We ran r²SCAN on GaAlN2 (Pm) and found that its volume of the unit cell (16 atoms) is 174.6 Å³. We ran PET-MAD-S 1.6 (machine-learned potential) on SbNO (Cc) and found that its volume of the unit cell (Z = 4) is 246.6 Å³ and its volume per atom is 20.55 Å³. When CdZn2Te3 (P3m1) is calculated with B1WC, the volume of the unit cell (Z = 2) is 357.0 Å³. When ZrV3Ru4 (P4/mmm) is calculated with HSEsol (remark: doubtful), the volume of the unit cell is 112.8 Å³ and the number of formula units Z is 1. We ran GGA-PBEsol on SrCl2 (Pnnm) (remark: doubtful: two programs disagree under PBEsol) and found that its volume of the unit cell (6 atoms) is 195.1 Å³. We ran PET-MAD-S 1.6 (machine-learned potential) on Ba2MoO4 (I4/mmm) and found that its volume of the unit cell (Z = 2) is 217.0 Å³. When BaPtO3 (P63/mmc) is calculated with r²SCAN, the volume of the unit cell is 153.1 Å³ and the number of formula units Z is 2. When ScNb2Zn (P4/mmm) is calculated with BEEF-vdW, the volume of the unit cell is 72.78 Å³ and the number of formula units Z is 1. We ran LAK on face-centered cubic Ru and found that its volume of the unit cell (4 atoms) is 56.54 Å³. We ran WC on Tl2ZrCl4Br2 (C2/m) and found that its volume of the unit cell is 524.1 Å³ and its number of atoms in the cell is 18. When Ti4Ru5Al (P4/mmm) is calculated with r²SCAN, the volume of the unit cell is 142.0 Å³ and the number of formula units Z is 1. We ran r²SCAN on In3VNi2Se6 (P-62m) and found that its volume of the unit cell is 264.6 Å³ and its number of atoms in the cell is 12. When KLaSi(CN2)4 (P21212) is calculated with r²SCAN+rVV10, the volume of the unit cell is 487.8 Å³ and the number of atoms in the cell is 30. We ran GGA-PBEsol on In3GaAl2P6 (Pmm2) and found that its volume of the unit cell (12 atoms) is 272.5 Å³. We ran r²SCAN on Ni9Sb8 (P-6m2) and found that its volume of the unit cell (Z = 1) is 282.7 Å³. We ran OFR2 on HfV2C2 (R-3m) and found that its volume of the unit cell (hexagonal axes, 15 atoms) is 172.2 Å³.